DFT results

spin-polarised G0W0 from HSE06 (with PBE+U's spin-orbit coupling added) gives KCrSe (space group P4/nmm) (start: HSE06) an exchange splitting of the conduction band minimum from G0W0 on top of HSE06 including spin-orbit coupling of 0.00 eV and an energy of the lowest unoccupied d state above the CBM (G0W0 on HSE06, with SOC) of 3.03 eV.